r2SCAN+rVV10 predicts that Ba2CCa2Te2 (I4/mmm, tetragonal) has a net magnetic moment per formula unit of 0.00 μB.

r2SCAN+U+rVV10 predicts that TlMnInBr6 (P-31c) has a net magnetic moment per formula unit of 0.00 μB.

WC predicts that AlInMn2 (P4/mmm, tetragonal) (remark: another spin order may be lower) has a net magnetic moment per formula unit of 4.80 μB.

r2SCAN gives CdMgTe4Zn2 (I-42m, tetragonal) a net magnetic moment per formula unit of 0.00 μB.

HSE06 predicts that Al2Cs2O9P2 (P-1, triclinic) has a net magnetic moment per formula unit of 0.00 μB.

r2SCAN+U gives Cl14Li3Ti3 (P1, triclinic) (remark: the magnetic order is undecided) a net magnetic moment per formula unit of 1.0 μB.

r2SCAN predicts that Al2O5Sr3Te (P4/mmm, tetragonal) has a net magnetic moment per formula unit of 0.00 μB.

r2SCAN predicts that Ca3GaLaSb4 (P21/c, monoclinic) has a net magnetic moment per formula unit of 0.00 μB.

r2SCAN+rVV10 predicts that LiLu2Te4 (R-3m, rhombohedral) has a net magnetic moment per formula unit of 0.00 μB.

r2SCAN predicts that CaIr2Sn (Cmcm, orthorhombic) has a net magnetic moment per formula unit of 0.00 μB.

r2SCAN+rVV10 gives Al2As3GaSi2 (R3m, rhombohedral) a net magnetic moment per formula unit of 0.00 μB.

PBEsol+U predicts that Br6K2NaU (Fm-3m, cubic) (remark: another spin order may be lower) has a net magnetic moment per formula unit of 3.0 μB.

PBEsol predicts that IrPb (P63/mmc, hexagonal) has a net magnetic moment per formula unit of 0.00 μB.

PBE gives half-Heusler BiHoNi (remark: 4f moments left out) a net magnetic moment per formula unit of 0.00 μB.

r2SCAN predicts that K2ScCrS4 (P2/m) has a net magnetic moment per formula unit of 0.00 μB.

r2SCAN gives LaIn2Br5 (Pnma) a net magnetic moment per formula unit of 0.00 μB.

r2SCAN+D4 predicts that H2LiO4P (P42cm, tetragonal) has a net magnetic moment per formula unit of 0.00 μB.

r2SCAN+U gives CrFe5O24P6 (R3, rhombohedral) a net magnetic moment per formula unit of 2.00 μB.

HSE06 predicts that USiO4 (I41/a) (remark: another spin order may be lower) has a net magnetic moment per formula unit of 2.00 μB.

LDA gives Ti3Co2Cu (P-3m1) a net magnetic moment per formula unit of 0.00 μB.

PBEsol predicts that CuGdOSe (P4/nmm, tetragonal) (remark: other calculations of this phase find no net moment) has a net magnetic moment per formula unit of 7.0 μB.

r2SCAN+rVV10 predicts that Au2BiLa5 (I4/mcm, tetragonal) has a net magnetic moment per formula unit of 1.18 μB.

r2SCAN predicts that AlGeTh (I41md, tetragonal) has a net magnetic moment per formula unit of 0.00 μB.

r2SCAN+U gives CoFe2MgO24P6Ti3 (P1, triclinic) a net magnetic moment per formula unit of 9.00 μB.